In2S2Te (Immm)
functional: SevenNet-l3i5 (machine-learned potential)
unit cell volume (10 atoms): 287.3 Å³

galena (lead sulfide) (#225)
functional: MACE-MPA-0 (machine-learned potential)
unit cell volume (8 atoms): 218.1 Å³

rock-salt lead selenide
functional: PBE
unit cell volume (Z = 4): 240.1 Å³

Os3Mn (#194)
functional: r2SCAN
unit cell volume: 108.6 Å³
number of formula units Z: 2

BiRbCs2F6 (#225)
functional: PBE
unit cell volume (40 atoms): 996.4 Å³

TaHf3C4 (#47)
functional: PBEsol
unit cell volume (Z = 1): 94.74 Å³
volume per atom: 11.84 Å³

AlPd6Mn (#123)
functional: r2SCAN
unit cell volume (8 atoms): 117.3 Å³

Al2GaScO6 (#146)
functional: MACE-MPA-0 (machine-learned potential)
unit cell volume (hexagonal axes): 291.4 Å³
number of formula units Z: 3

In2O3 (Cmc21)
functional: PET-MAD-S 1.6 (machine-learned potential)
unit cell volume (Z = 4): 383.5 Å³

SrRbI3 (#63)
functional: r2SCAN+rVV10
unit cell volume: 886.6 Å³
number of formula units Z: 4

Ag2TeO2 (#7)
functional: r2SCAN+rVV10
unit cell volume (Z = 16): 1306 Å³

TiGaIn3Fe6MnO18 (#149)
functional: r2SCAN+U
unit cell volume: 339.9 Å³
number of formula units Z: 1
volume per atom: 11.33 Å³